First-principles data

Task: estimate the r²SCAN+rVV10 shifted to the HSE06 gap result for orthorhombic CeKTe₃Zn (#63).
Answer: refractive index at long wavelengths 2.40, electronic permittivity 5.78, refractive index at 589 nm 2.56, birefringence at long wavelengths 0.118, birefringence at 589 nm 0.154 and onset of direct absorption at 1 per μm 2.99 eV

Q: What does r²SCAN shifted to the HSE06 gap give for rhombohedral Ac₆O₁₂Os (#148)?
A: The refractive index at long wavelengths is 2.12, the electronic permittivity is 4.50, the refractive index at 589 nm is 2.15, the birefringence at long wavelengths is 0.142, the birefringence at 589 nm is 0.155 and the onset of direct absorption at 1 per μm is 1.54 eV.

Q: What does r²SCAN shifted to the HSE06 gap + spin-orbit coupling give for Bi3O2Se3 (I4/mmm)?
A: The refractive index at long wavelengths is 4.25, the electronic permittivity is 18.1, the refractive index at 589 nm is 3.54, the birefringence at long wavelengths is 1.322, the birefringence at 589 nm is 0.128 and the onset of direct absorption at 1 per μm is 0.57 eV.

Q: What does r²SCAN shifted to the HSE06 gap give for triclinic CuF₆Te (#2)?
A: The refractive index at long wavelengths is 1.78, the electronic permittivity is 3.18, the refractive index at 589 nm is 1.89, the birefringence at long wavelengths is 0.213, the birefringence at 589 nm is 0.326 and the Abbe number is 7.2.

Q: What does r²SCAN shifted to the HSE06 gap give for monoclinic Ag₂SSe₂Zr (#12)?
A: The refractive index at long wavelengths is 2.92, the electronic permittivity is 8.53, the refractive index at 589 nm is 3.50, the birefringence at long wavelengths is 0.146, the birefringence at 589 nm is 0.477 and the onset of direct absorption at 1 per μm is 1.78 eV.

Q: What does r²SCAN shifted to the HSE06 gap give for trigonal Ce₂N₂S (#164)?
A: The refractive index at long wavelengths is 3.09, the electronic permittivity is 9.53, the refractive index at 589 nm is 4.06, the birefringence at long wavelengths is 0.006, the birefringence at 589 nm is 0.004 and the onset of direct absorption at 1 per μm is 2.14 eV.

Task: estimate the r²SCAN shifted to the HSE06 gap result for monoclinic AgPt₂Se₄ (#10).
Answer: refractive index at long wavelengths 3.90, electronic permittivity 15.2, refractive index at 589 nm 4.61, birefringence at long wavelengths 0.245, birefringence at 589 nm 0.657 and onset of direct absorption at 1 per μm 1.14 eV

Task: estimate the r²SCAN+rVV10 shifted to the HSE06 gap result for rhombohedral At₂Ho₂Si (#166).
Answer: refractive index at long wavelengths 3.53, electronic permittivity 12.5, refractive index at 589 nm 2.35, birefringence at long wavelengths 0.892, birefringence at 589 nm 1.472 and onset of direct absorption at 1 per μm 0.87 eV